the Bethe-Salpeter equation (on r2SCAN's bands, from G0W0's gap) gives lithium tungstate [I-42d] (gap: G0W0) a calculated photon energy of the first bright exciton (counted from G0W0's gap) of 5.55 eV.
the Bethe-Salpeter equation (on r2SCAN's bands, from G0W0's gap) gives Li2BeOF2 [R3m] (gap: G0W0) a calculated photon energy of the first bright exciton (counted from G0W0's gap) of 10.25 eV.
the Bethe-Salpeter equation (on r2SCAN's bands, from G0W0's gap) predicts that scheelite-type lutetium orthovanadate has a calculated photon energy of the first bright exciton (counted from G0W0's gap) of 3.91 eV.
the Bethe-Salpeter equation (on r2SCAN's bands, from G0W0's gap) gives potassium Kurrol's salt (KPO3) (gap: G0W0) a calculated photon energy of the first bright exciton (counted from G0W0's gap) of 7.49 eV.
the Bethe-Salpeter equation (on r2SCAN's bands, from G0W0's gap) predicts that GaSnO(BO3) [Pmn21] (gap: G0W0) has a calculated photon energy of the first bright exciton (counted from G0W0's gap) of 4.19 eV.
the Bethe-Salpeter equation (on r2SCAN's bands, from G0W0's gap) predicts that Cs2S3O6 [C2/c] (gap: G0W0) has a calculated photon energy of the first bright exciton (counted from G0W0's gap) of 6.10 eV.
the Bethe-Salpeter equation (on r2SCAN's bands, from G0W0's gap) gives Rb2SCl6 [Fm-3m] (gap: G0W0) a calculated photon energy of the first bright exciton (counted from G0W0's gap) of 3.28 eV.
the Bethe-Salpeter equation (on r2SCAN's bands, from G0W0's gap) predicts that Be(OH)F [Pna21] (gap: G0W0) has a calculated photon energy of the first bright exciton (counted from G0W0's gap) of 9.68 eV.
the Bethe-Salpeter equation (on r2SCAN's bands, from G0W0's gap) predicts that Sr2Ca4N3Cl3 [P-3m1] has a calculated photon energy of the first bright exciton (counted from G0W0's gap) of 3.21 eV.
the Bethe-Salpeter equation (on r2SCAN's bands, from G0W0's gap) predicts that yttrium tungstate [C2/c] (gap: G0W0) has a calculated photon energy of the first bright exciton (counted from G0W0's gap) of 4.86 eV.
the Bethe-Salpeter equation (on r2SCAN's bands, from G0W0's gap) gives RbSnVO4 [P3] (gap: G0W0) a calculated photon energy of the first bright exciton (counted from G0W0's gap) of 4.07 eV.
the Bethe-Salpeter equation (on r2SCAN's bands, from G0W0's gap) predicts that cubic barium zirconate (gap: G0W0) has a calculated photon energy of the first bright exciton (counted from G0W0's gap) of 5.16 eV.